Simulation summary

crystal; space group; theory; valence-band separation Ev1 − Ev2 [eV]
HgZnS2; Pmc21; r²SCAN; 0.04